r2SCAN+rVV10 gives the In(101)/MgWO₄(−111) interface (remark: this method failed a lab check: a work of adhesion's change between two substrates) a reversible work per unit area to separate the interface into two free surfaces of 0.43 J m⁻², a W_adh (upper limit 2 × metal surface energy) of 0.43 J m⁻² and a Young–Dupré contact angle of 100 degrees.
r2SCAN+rVV10 predicts that AgGaSiSe₄ [I-4, tetragonal] has an elastic stiffness C16 of -0.7 GPa.
r2SCAN+rVV10 gives amorphous Si61Ca39 oxide (remark: a learned potential made the glass; this method failed its lab check; its conductivities tend to be low) an Allen-Feldman thermal conductivity at 100 K of 0.465 W/(m K), an Allen-Feldman thermal conductivity at 150 K of 0.624 W/(m K), an Allen-Feldman thermal conductivity at 200 K of 0.727 W/(m K), an Allen-Feldman thermal conductivity at 250 K of 0.797 W/(m K), an Allen-Feldman thermal conductivity at 400 K of 0.917 W/(m K) and an Allen-Feldman thermal conductivity at 500 K of 0.960 W/(m K).
r²SCAN gives Hf₂Co₃Ga [P6₃/mmc, hexagonal] a resistivity–mean free path product along the worst axis of 54.7 ×10⁻¹⁶ Ω m².
HSE06 predicts that Cs₂ZrGe₂O₇ [C2/c, monoclinic] has a calculated VBM–CBM gap of 5.8 eV.
r²SCAN gives a (100) slab of TaFeGe [Pnma, orthorhombic] (outermost layer Ta, subsurface Fe) a change in distance of the outermost Ta atoms from the slab midplane on relaxation of -0.47 angstrom.
r²SCAN predicts that NiMnPdS₄ [Imma, orthorhombic] has a distance between the nearest nickel and sulfur atoms of 2.28 angstrom, a distance between the nearest palladium and sulfur atoms of 2.32 angstrom and a distance between the nearest manganese and sulfur atoms of 2.33 angstrom.
r2SCAN+rVV10 gives SbSCl₉ [R-3m, rhombohedral] a conduction-band effective mass parallel to the ab plane of 2.8 m_0 and an electron effective mass m_e* along the c direction of 37 m_0.